Computed values

AuSr$_{3}$Ba (Pm-3m, no. 221) was studied in DFT-r2SCAN, where its distance to the convex hull equals 8 meV atom⁻¹, its cohesive energy per atom equals 2.53 eV per atom, its density of states at the Fermi energy equals 0.79 per eV per atom, its band value of the electronic specific heat coefficient equals 9.30 mJ/(mol K²), its ρ equals 4.05 g/cc and its ΔE$_{f}$ with SOC equals -0.360 eV per atom.

Within DFT-r2SCAN, GaNi$_{2}$Tm$_{6}$ (Immm, no. 71) is found to have a distance to the convex hull of 0.0 meV atom⁻¹, a density of states at the Fermi energy of 0.74 per eV per atom, a band value of the electronic specific heat coefficient of 15.75 mJ/(mol K²) and a ρ of 9.62 g/cc.

Within harmonic phonons (r²SCAN, with PBEsol+U's Born charges), Li3Ni7TiO11 (P1) is found to have an upper-to-lower edge frequency ratio of the lowest phonon band gap (r2SCAN, 1 if no gap) of 1.06, a r2SCAN zero-point vibrational energy of 63.6 meV atom⁻¹, a lattice vibrational entropy (r2SCAN, T = 298 K) of 383 J/(mol K), an isochoric heat capacity at 298 K from r2SCAN harmonic lattice dynamics of 433 J/(mol K) and a harmonic ρc_v(298 K) from r2SCAN of 3.73 MJ/(m³·K).

Ca3Cu7Ge4 (Imm2) was studied in DFT-r2SCAN, where its distance to the convex hull equals 62 meV atom⁻¹, its cohesive energy per atom equals 3.81 eV per atom, its density of states at the Fermi energy equals 0.27 per eV per atom, its band value of the electronic specific heat coefficient equals 8.8 mJ/(mol K²) and its ρ equals 6.12 g/cc.

Within PBEsol+DMFT, LaPtNiZn (R3m) is found to have an electronic heat capacity coefficient of 5.284 mJ/(mol K²).

NbCrN (P4/nmm) was studied in PBEsol+DMFT, where its electronic heat capacity coefficient equals 3.054 mJ/(mol K²).

Within DFT-r2SCAN, CrLiRbO$_{4}$ (P31c, no. 159) is found to have an entropy of lattice vibrations at 50 K of 24.5 J/(mol K), an entropy of lattice vibrations at 100 K of 63.0 J/(mol K), an entropy of lattice vibrations at 200 K of 123.9 J/(mol K), an entropy of lattice vibrations at 298 K of 170.8 J/(mol K), an entropy of lattice vibrations at 600 K of 273.0 J/(mol K) and an entropy of lattice vibrations at 1000 K of 356.3 J/(mol K).

AgZrY$_{2}$ (P4/mmm, no. 123) was studied in DFT-r2SCAN, where its distance to the convex hull equals 82 meV atom⁻¹, its cohesive energy per atom equals 4.28 eV per atom, its density of states at the Fermi energy equals 0.79 per eV per atom, its band value of the electronic specific heat coefficient equals 7.48 mJ/(mol K²) and its ρ equals 6.10 g/cc.

Within DFT-r2SCAN, CoLa$_{2}$ (P-1, no. 2) is found to have a distance to the convex hull of 56 meV atom⁻¹, a cohesive energy per atom of 4.20 eV per atom, a density of states at the Fermi energy of 0.65 per eV per atom, a band value of the electronic specific heat coefficient of 4.59 mJ/(mol K²) and a ρ of 6.42 g/cc.

Mo2CrMn5B2 (P4/mbm) was studied in DFT-r2SCAN, where its distance to the convex hull equals 162 meV atom⁻¹, its cohesive energy per atom equals 4.41 eV per atom, its density of states at the Fermi energy equals 0.67 per eV per atom, its band value of the electronic specific heat coefficient equals 15.8 mJ/(mol K²) and its ρ equals 7.86 g/cc.

Within PET-OMAD-S (machine-learned potential), AgScTe$_{2}$ (P-42$_{1}$m, no. 113) is found to have a lowest zone-center optical phonon frequency (negative if imaginary) of 52.83 cm^-1, an α$_{V}$/3 (300 K) of 17.59 ppm/K, a CTE perpendicular to c at 300 K of 31.54 ppm/K, a linear thermal expansion coefficient parallel to the c axis at 300 K of -10.31 ppm/K, a mode-averaged Grüneisen parameter at T = 300 K of 1.702 and a heat capacity at constant pressure (300 K) of 99.28 J/(mol K).

Al$_{5}$Ti (C2/m, no. 12) was studied in DFT-r2SCAN, where its lowest zone-center optical phonon frequency (negative if imaginary) equals 171.2 cm^-1, its α$_{V}$/3 (300 K) equals 13.05 ppm/K, its mode-averaged Grüneisen parameter at T = 300 K equals 1.698, its heat capacity at constant pressure (300 K) equals 139.44 J/(mol K) and its entropy at 298.15 K equals 152.22 J/(mol K).

CaRh2B2 (I4/mmm) was studied in DFT-r2SCAN, where its distance to the convex hull equals 65 meV atom⁻¹, its cohesive energy per atom equals 5.70 eV per atom, its density of states at the Fermi energy equals 0.09 per eV per atom, its band value of the electronic specific heat coefficient equals 1.05 mJ/(mol K²) and its ρ equals 6.07 g/cc.

Within PBEsol+DMFT, Lu4Co2Sn5 (C2/m) is found to have an electronic heat capacity coefficient of 20.72 mJ/(mol K²).

Within DFT-r2SCAN, Al$_{8}$Y$_{3}$Sr (P3m1, no. 156) is found to have a distance to the convex hull of 48 meV atom⁻¹, a cohesive energy per atom of 4.04 eV per atom, a density of states at the Fermi energy of 0.59 per eV per atom, a band value of the electronic specific heat coefficient of 16.6 mJ/(mol K²) and a ρ of 3.76 g/cc.

VZnAl2 (P4/mmm) was studied in DFT-r2SCAN, where its distance to the convex hull equals 45 meV atom⁻¹, its cohesive energy per atom equals 3.55 eV per atom, its density of states at the Fermi energy equals 0.34 per eV per atom, its band value of the electronic specific heat coefficient equals 3.20 mJ/(mol K²) and its ρ equals 4.90 g/cc.

CsCl-type InLa was studied in DFT-r2SCAN, where its molar heat capacity at constant volume at 50 K equals 31.0 J/(mol K), its molar heat capacity at constant volume at 100 K equals 43.4 J/(mol K), its molar heat capacity at constant volume at 200 K equals 48.2 J/(mol K), its molar heat capacity at constant volume at 298 K equals 49.0 J/(mol K), its molar heat capacity at constant volume at 600 K equals 49.6 J/(mol K) and its molar heat capacity at constant volume at 1000 K equals 49.8 J/(mol K).

vanadium(III) oxyfluoride (VOF) (P2$_{1}$, no. 4) was studied in r²SCAN+U, where its entropy of lattice vibrations at 50 K equals 1.5 J/(mol K), its entropy of lattice vibrations at 100 K equals 9.3 J/(mol K), its entropy of lattice vibrations at 200 K equals 31.8 J/(mol K), its entropy of lattice vibrations at 298 K equals 52.5 J/(mol K), its entropy of lattice vibrations at 600 K equals 97.8 J/(mol K) and its entropy of lattice vibrations at 1000 K equals 134.4 J/(mol K).

Within PBEsol+DMFT, ordered W$_{0.625}$Mo$_{0.375}$ (Im-3m, no. 229) (same cell size and shape as Ta$_{5}$Mo$_{3}$) is found to have an electronic heat capacity coefficient of 1.303 mJ/(mol K²).

Within PBEsol+DMFT, GeCoSi (Pnma, no. 62) is found to have an electronic heat capacity coefficient of 4.155 mJ/(mol K²).

Within r²SCAN+U, Cr$_{3}$MnTl$_{2}$F$_{12}$ (R-3m, no. 166) is found to have a distance to the convex hull of 14 meV atom⁻¹, a density of states at the Fermi energy of 0.22 per eV per atom, a band value of the electronic specific heat coefficient of 9.4 mJ/(mol K²), a ρ of 4.82 g/cc and a ΔE$_{f}$ with SOC of -2.724 eV per atom.

Ga$_{2}$Sr$_{3}$Ge$_{2}$ (C2/m, no. 12) was studied in DFT-r2SCAN, where its distance to the convex hull equals 75 meV atom⁻¹, its cohesive energy per atom equals 3.31 eV per atom, its density of states at the Fermi energy equals 0.37 per eV per atom, its band value of the electronic specific heat coefficient equals 6.16 mJ/(mol K²) and its ρ equals 4.68 g/cc.

Within DFT-r2SCAN, Pt$_{2}$NiMg (P4/mmm, no. 123) is found to have a distance to the convex hull of 19 meV atom⁻¹, a cohesive energy per atom of 4.95 eV per atom, a density of states at the Fermi energy of 0.57 per eV per atom, a band value of the electronic specific heat coefficient of 5.36 mJ/(mol K²), a ρ of 13.91 g/cc and a ΔE$_{f}$ with SOC of -0.500 eV per atom.

Within DFT-r2SCAN, bixbyite diindium trioxide (In2O3) (Ia-3, no. 206) is found to have a molar heat capacity at constant volume at 50 K of 15.0 J/(mol K), a molar heat capacity at constant volume at 100 K of 41.0 J/(mol K), a molar heat capacity at constant volume at 200 K of 79.5 J/(mol K), a molar heat capacity at constant volume at 298 K of 99.0 J/(mol K), a molar heat capacity at constant volume at 600 K of 117.0 J/(mol K) and a molar heat capacity at constant volume at 1000 K of 122.0 J/(mol K). Experimentally, In2O3 (Ia-3) has a heat capacity of 92 J/(mol K) (298.15 K).

Within DFT-r2SCAN, VCr2 (I4/mmm) is found to have an entropy at 298.15 K of 65.61 J/(mol K).

Within DFT-r2SCAN, Ca$_{3}$B$_{2}$N$_{4}$ (Pnnm, no. 58) is found to have a molar heat capacity at constant volume at 50 K of 23.4 J/(mol K), a molar heat capacity at constant volume at 100 K of 74.7 J/(mol K), a molar heat capacity at constant volume at 200 K of 134.1 J/(mol K), a molar heat capacity at constant volume at 298 K of 161.1 J/(mol K), a molar heat capacity at constant volume at 600 K of 195.3 J/(mol K) and a molar heat capacity at constant volume at 1000 K of 211.5 J/(mol K).

w-boron monoarsenide (BAs) was studied in r²SCAN, harmonic, where its upper-to-lower edge frequency ratio of the lowest phonon band gap (r2SCAN, 1 if no gap) equals 1.93, its r2SCAN zero-point vibrational energy equals 81.7 meV atom⁻¹ and its lattice vibrational entropy (r2SCAN, T = 298 K) equals 30.8 J/(mol K). In the lab, BAs (F-43m) shows a standard entropy of 31.5 J/(mol K) (298 K).

Within r²SCAN+U, NiCuK$_{2}$F$_{6}$ (P4/mmm, no. 123) is found to have a distance to the convex hull of 19 meV atom⁻¹, a density of states at the Fermi energy of 0.11 per eV per atom, a band value of the electronic specific heat coefficient of 2.7 mJ/(mol K²) and a ρ of 4.05 g/cc.

Ir$_{2}$Zr$_{2}$Ca (I4/mmm, no. 139) was studied in DFT-r2SCAN, where its distance to the convex hull equals 2 meV atom⁻¹, its cohesive energy per atom equals 6.32 eV per atom, its density of states at the Fermi energy equals 0.70 per eV per atom, its band value of the electronic specific heat coefficient equals 8.30 mJ/(mol K²), its ρ equals 8.99 g/cc and its ΔE$_{f}$ with SOC equals -0.771 eV per atom.

TaCr$_{2}$Hg$_{2}$S$_{6}$ (C2/m, no. 12) was studied in r²SCAN+rVV10, where its distance to the convex hull equals 112 meV atom⁻¹, its cohesive energy per atom equals 4.03 eV per atom, its density of states at the Fermi energy equals 0.38 per eV per atom, its band value of the electronic specific heat coefficient equals 9.8 mJ/(mol K²), its ρ equals 5.94 g/cc and its ΔE$_{f}$ with SOC equals -0.759 eV per atom.

Within DFT-r2SCAN, Ga$_{2}$Ag$_{5}$Mg$_{4}$ (P2/m, no. 10) is found to have a distance to the convex hull of 50 meV atom⁻¹, a cohesive energy per atom of 2.56 eV per atom, a density of states at the Fermi energy of 0.26 per eV per atom, a band value of the electronic specific heat coefficient of 6.8 mJ/(mol K²) and a ρ of 6.45 g/cc.

Within DFT-r2SCAN, NiSi amorphous alloy (atomic ratio Ni:Si = 70:30) (remark: a learned potential made the glass) is found to have a DOS at E$_{F}$ of 0.56 per eV per atom and a γ$_{bare}$ of 1.6 ×10⁻⁴ k_B/K per atom.